Simulation summary

Within PET-OMat-S (machine-learned potential), cubic Sc₂NiZn [Fm3̄m] is found to have a formation energy of -0.41 eV atom⁻¹.
rhombohedral Mg₂Pt₃O₈ [R3̄m] was studied in r²SCAN, where its formation energy equals -1.34 eV atom⁻¹.
Fr2KPbF6 [Fm-3m] was studied in r²SCAN, where its formation energy equals -2.69 eV atom⁻¹.
tetragonal Sr₂IrPd₃Ga₄ [P4̄m2] was studied in r²SCAN, where its formation energy equals -0.73 eV atom⁻¹.
C12H14MgN4O10 [P-1] was studied in r²SCAN+rVV10, where its formation energy equals -0.74 eV atom⁻¹.
rhombohedral Li₃Ti₃Ta₅Co₈Si₈ [R3m] was studied in r²SCAN, where its formation energy equals -0.59 eV atom⁻¹.
Within r²SCAN, trigonal K₃Mg₃Mn₂Zn₇P₉ [P3m1] is found to have a formation energy of -0.56 eV atom⁻¹.
Within RPA@r²SCAN, YPdAs [F-43m] is found to have a formation energy of -1.19 eV atom⁻¹.